## La2ZnBi4 (P-4m2)
PBEsol with the coupling to phonons results
Sommerfeld coefficient γ: 7.92 mJ/(mol K²)

## VB3 (R-3m)
PBEsol with the coupling to phonons results
Sommerfeld coefficient γ: 2.70 mJ/(mol K²)

## In3Se2S2 (C2/m)
PBEsol with the coupling to phonons results
Sommerfeld coefficient γ: 4.28 mJ/(mol K²)